Simulation summary

With r²SCAN, we obtain for Sc₄AgZn₅ [#123] an energy above the ground-state hull of 59 meV atom⁻¹, a cohesive energy per atom of 2.96 eV/atom, a DOS(EF) of 0.60 per eV per atom, an unrenormalized Sommerfeld coefficient γ0 of 14.0 mJ/(mol K²) and a D_calc of 5.73 g/cm³.

With r²SCAN, we obtain for Ta₃Nb₂Au₂ [#2] an energy above the ground-state hull of 96 meV atom⁻¹, a cohesive energy per atom of 6.27 eV/atom, a DOS(EF) of 0.75 per eV per atom, an unrenormalized Sommerfeld coefficient γ0 of 12.46 mJ/(mol K²), a D_calc of 15.09 g/cm³ and a formation energy with SOC of -0.065 eV/atom.